Electron transport in monoclinic Cs<sub>2</sub>SiSe<sub>4</sub> (C2/m) was studied in r²SCAN with spin–orbit coupling, where its Seebeck coefficient S at T = 900 K and doping concentration 1e+18 cm⁻³ equals -704 μV/K, its Seebeck coefficient S at T = 900 K and doping concentration 1e+19 cm⁻³ equals -506 μV/K, its Seebeck coefficient S at T = 900 K and doping concentration 1e+20 cm⁻³ equals -307 μV/K and its Seebeck coefficient S at T = 900 K and doping concentration 1e+21 cm⁻³ equals -105 μV/K.
Within r2SCAN, rhombohedral Zr<sub>3</sub>TiN<sub>4</sub> (R-3m) is found to have a superconducting gap Δ of 2.1 meV, a superconducting gap spread of 34 %, a λ<sub>L</sub> of 38 nm, a SC coherence length (ξ) of 43 nm, a phonon-enhanced Sommerfeld coefficient of 12 mJ/(K² mol of formula units) and a spin-summed density of states at the Fermi energy of 0.35 per eV per atom.
Within DD-RSH-CAM, monoclinic Er<sub>2</sub>Zr<sub>2</sub>O<sub>7</sub> (C2/m) is found to have a net spin moment of 0.55 μB per atom.
Within r2SCAN, Hf4Sn2N3 (Cmcm) is found to have a V/N of 15.6 Å³/atom.
Within r2SCAN, monoclinic TaPd<sub>8</sub>Au<sub>2</sub> (C2/m) is found to have an interband ε<sub>2</sub> at 3 eV of 15 and an interband ε<sub>2</sub> at 5 eV of 5.7.
Within r²SCAN+U, the alpha-manganese sulphate (1 1 0) surface (a half layer of Mn termination above O) is found to have a computed surface electronic gap of 4.24 eV.
B19 TiPt was studied in BEEF-vdW, where its net spin moment equals 0.00 μB per atom.
Within HSE06, BaMoSe3 (P63/mmc) (at 1 GPa) is found to have a net spin moment of 0.32 μB per atom.